{"compound": "VMo intermetallic", "space_group": "Pm3̄m, No. 221", "method": "r2SCAN", "unit-cell volume (Z = 1) [Å³]": 28.57}
{"compound": "ThGeO4", "space_group": "I41/a", "method": "PBE", "unit cell volume (Z = 4) [Å³]": 312.7}
{"compound": "sodium platinum carbide (Na₂PtC₂)", "space_group": "P3̄m1, No. 164", "method": "PBE", "unit cell volume [Å³]": 93.36, "number of formula units Z": 1}
{"compound": "In₈PAs₆Sb", "space_group": "R3m, No. 160", "method": "r2SCAN", "volume of the conventional unit cell (hexagonal axes, 48 atoms) [Å³]": 1390}
{"compound": "Ti2Co", "space_group": "I4/mcm", "method": "HSEsol", "unit cell volume [Å³]": 170.9, "number of atoms in the cell": 12}
{"compound": "C₂SbH₇", "space_group": "Pmn2₁, No. 31", "method": "r2SCAN+D4", "unit cell volume [Å³]": 251.4, "number of formula units Z": 2}
{"compound": "potassium platinum aluminum oxide (KPt₂AlO₆)", "space_group": "C2/m, No. 12", "method": "r2SCAN+rVV10", "conventional cell volume (Z = 2) [Å³]": 292.6}
{"compound": "Li2BrO2(ClO2)", "space_group": "Cm", "method": "r2SCAN+rVV10", "volume of the unit cell [Å³]": 248.2, "number of formula units Z": 2}
{"compound": "MoSTe", "space_group": "Imm2, No. 44", "method": "r2SCAN+rVV10", "unit-cell volume [Å³]": 537.1, "number of formula units Z": 8, "volume per atom [Å³]": 22.38}
{"compound": "ZnP2", "space_group": "Pna21", "method": "PET-OMat-S+D3(BJ) (machine-learned potential)", "cell volume V [Å³]": 232.7, "number of atoms in the cell": 12, "volume per atom [Å³]": 19.39}
{"compound": "SnK₄GeSe₂Te₂", "space_group": "Pm, No. 6", "method": "BEEF-vdW", "unit cell volume [Å³]": 403.6, "number of formula units Z": 1, "volume per atom [Å³]": 40.36}
{"compound": "AlBN₂", "space_group": "Pmm2, No. 25", "method": "rev-vdW-DF2", "unit cell volume (16 atoms) [Å³]": 187.3, "volume per atom [Å³]": 11.71}
{"compound": "zirconium platinum germanide (ZrPtGe)", "space_group": "P6̄2m, No. 189", "method": "r2SCAN", "unit cell volume (Z = 3) [Å³]": 155.0}
{"compound": "cobalt(III) phosphate", "space_group": "C2/m, No. 12", "method": "r2SCAN+D3(BJ)", "cell volume (12 atoms) [Å³]": 112.9}
{"compound": "α-germanium", "method": "GFN1-xTB (tight binding)", "conventional cell volume (8 atoms) [Å³]": 195.1}
{"compound": "cesium chromium telluride (CsCrTe₂)", "space_group": "I4̄m2, No. 119", "method": "r2SCAN", "unit cell volume [Å³]": 302.1, "number of formula units Z": 2}
{"compound": "Ba₂CN₂F₂", "space_group": "Cmce, No. 64", "method": "r2SCAN", "cell volume [Å³]": 499.2, "number of atoms in the cell": 28}
{"compound": "Co₄PtNi₄ intermetallic", "space_group": "I4/mmm, No. 139", "method": "SevenNet-l3i5 (machine-learned potential)", "unit cell volume (18 atoms) [Å³]": 206.0}
{"compound": "rhodium monogermanide", "space_group": "Pnma, No. 62", "method": "SCAN", "cell volume (Z = 4) [Å³]": 118.5}
{"compound": "TiZr2N", "space_group": "Immm", "method": "HSE06", "volume of the conventional unit cell (Z = 2) [Å³]": 133.6}
{"compound": "scandium magnesium nitride (Sc₃MgN)", "space_group": "Pm3̄m, No. 221", "method": "r2SCAN", "volume of the unit cell (Z = 1) [Å³]": 91.90}
{"compound": "Ga₃BN₂P₂", "space_group": "P4̄m2, No. 115", "method": "PBEsol", "unit cell volume [Å³]": 106.7, "number of formula units Z": 1, "volume per atom [Å³]": 13.34}
{"compound": "NbVCN", "space_group": "P3m1, No. 156", "method": "PBE", "cell volume V [Å³]": 39.75, "number of formula units Z": 1, "volume per atom [Å³]": 9.936}
{"compound": "potassium metaaluminate", "space_group": "Fd3̄m, No. 227", "method": "PBE", "volume of the unit cell [Å³]": 525.1, "number of atoms in the cell": 32}